Simulation summary

r2SCAN+rVV10 predicts that In2AlAs3 [I-4m2] has an isochoric heat capacity CV at T = 50 K of 46.8 J/(mol K), an isochoric heat capacity CV at T = 100 K of 90.6 J/(mol K), an isochoric heat capacity CV at T = 200 K of 127.8 J/(mol K), an isochoric heat capacity CV at T = 298 K of 139.2 J/(mol K), an isochoric heat capacity CV at T = 600 K of 147.0 J/(mol K) and an isochoric heat capacity CV at T = 1000 K of 148.8 J/(mol K). DFT (r2SCAN) predicts that orthorhombic Bi2EuS4 [Pnma] has an isochoric heat capacity CV at T = 50 K of 70.7 J/(mol K), an isochoric heat capacity CV at T = 100 K of 122.5 J/(mol K), an isochoric heat capacity CV at T = 200 K of 157.5 J/(mol K), an isochoric heat capacity CV at T = 298 K of 166.6 J/(mol K), an isochoric heat capacity CV at T = 600 K of 172.2 J/(mol K) and an isochoric heat capacity CV at T = 1000 K of 173.6 J/(mol K). DFT (r2SCAN) predicts that hexagonal Mg15Si [P-6m2] has an isochoric heat capacity CV at T = 50 K of 86 J/(mol K), an isochoric heat capacity CV at T = 100 K of 235 J/(mol K), an isochoric heat capacity CV at T = 200 K of 344 J/(mol K), an isochoric heat capacity CV at T = 298 K of 373 J/(mol K), an isochoric heat capacity CV at T = 600 K of 392 J/(mol K) and an isochoric heat capacity CV at T = 1000 K of 397 J/(mol K). r2SCAN+rVV10 gives rhombohedral Sc2GeBr2 [R-3m] an isochoric heat capacity CV at T = 50 K of 37.5 J/(mol K), an isochoric heat capacity CV at T = 100 K of 81.5 J/(mol K), an isochoric heat capacity CV at T = 200 K of 110.5 J/(mol K), an isochoric heat capacity CV at T = 298 K of 118.0 J/(mol K), an isochoric heat capacity CV at T = 600 K of 123.0 J/(mol K) and an isochoric heat capacity CV at T = 1000 K of 124.0 J/(mol K). DFT (r2SCAN) gives monoclinic SnScF7 [P21/c] an isochoric heat capacity CV at T = 50 K of 31.5 J/(mol K), an isochoric heat capacity CV at T = 100 K of 87.3 J/(mol K), an isochoric heat capacity CV at T = 200 K of 154.8 J/(mol K), an isochoric heat capacity CV at T = 298 K of 184.5 J/(mol K), an isochoric heat capacity CV at T = 600 K of 212.4 J/(mol K) and an isochoric heat capacity CV at T = 1000 K of 220.5 J/(mol K). DFT (r2SCAN) predicts that CuGaGeS4 [I-4] has an isochoric heat capacity CV at T = 50 K of 39.2 J/(mol K), an isochoric heat capacity CV at T = 100 K of 86.1 J/(mol K), an isochoric heat capacity CV at T = 200 K of 137.2 J/(mol K), an isochoric heat capacity CV at T = 298 K of 155.4 J/(mol K), an isochoric heat capacity CV at T = 600 K of 169.4 J/(mol K) and an isochoric heat capacity CV at T = 1000 K of 172.9 J/(mol K). r2SCAN+U gives NiTi3V2(PO4)6 [R3] an isochoric heat capacity CV at T = 50 K of 68 J/(mol K), an isochoric heat capacity CV at T = 100 K of 216 J/(mol K), an isochoric heat capacity CV at T = 200 K of 446 J/(mol K), an isochoric heat capacity CV at T = 298 K of 583 J/(mol K), an isochoric heat capacity CV at T = 600 K of 774 J/(mol K) and an isochoric heat capacity CV at T = 1000 K of 846 J/(mol K). r2SCAN+U gives triclinic NiBa2Te4O10Cl2 [P-1] an isochoric heat capacity CV at T = 50 K of 110 J/(mol K), an isochoric heat capacity CV at T = 100 K of 218 J/(mol K), an isochoric heat capacity CV at T = 200 K of 332 J/(mol K), an isochoric heat capacity CV at T = 298 K of 388 J/(mol K), an isochoric heat capacity CV at T = 600 K of 446 J/(mol K) and an isochoric heat capacity CV at T = 1000 K of 464 J/(mol K). r2SCAN+U predicts that orthorhombic RuCoBi2O8 [Cmmm] has an isochoric heat capacity CV at T = 50 K of 37 J/(mol K), an isochoric heat capacity CV at T = 100 K of 102 J/(mol K), an isochoric heat capacity CV at T = 200 K of 192 J/(mol K), an isochoric heat capacity CV at T = 298 K of 238 J/(mol K), an isochoric heat capacity CV at T = 600 K of 281 J/(mol K) and an isochoric heat capacity CV at T = 1000 K of 293 J/(mol K). r2SCAN+U gives orthorhombic TiAlFeO5 [Cmc21] an isochoric heat capacity CV at T = 50 K of 10.4 J/(mol K), an isochoric heat capacity CV at T = 100 K of 44.8 J/(mol K), an isochoric heat capacity CV at T = 200 K of 107.2 J/(mol K), an isochoric heat capacity CV at T = 298 K of 142.4 J/(mol K), an isochoric heat capacity CV at T = 600 K of 181.6 J/(mol K) and an isochoric heat capacity CV at T = 1000 K of 192.8 J/(mol K). r2SCAN+U gives trigonal MnMgTeO6 [P-31c] an isochoric heat capacity CV at T = 50 K of 12.6 J/(mol K), an isochoric heat capacity CV at T = 100 K of 46.8 J/(mol K), an isochoric heat capacity CV at T = 200 K of 115.2 J/(mol K), an isochoric heat capacity CV at T = 298 K of 156.6 J/(mol K), an isochoric heat capacity CV at T = 600 K of 203.4 J/(mol K) and an isochoric heat capacity CV at T = 1000 K of 216.0 J/(mol K). r2SCAN+U gives rhombohedral SrCo2As2O8 [R-3] an isochoric heat capacity CV at T = 50 K of 48 J/(mol K), an isochoric heat capacity CV at T = 100 K of 113 J/(mol K), an isochoric heat capacity CV at T = 200 K of 198 J/(mol K), an isochoric heat capacity CV at T = 298 K of 244 J/(mol K), an isochoric heat capacity CV at T = 600 K of 298 J/(mol K) and an isochoric heat capacity CV at T = 1000 K of 313 J/(mol K).